{"compound": "MgY2Zn2Cd2", "space_group": "P-1, No. 2", "system": "P-1 configuration, 43% heteroatomic pairs", "method": "HSE03", "remark": "doubtful: it includes the strain energy of another functional's geometry", "total energy with respect to the C2/m-ordered phase [meV per atom]": 16.69}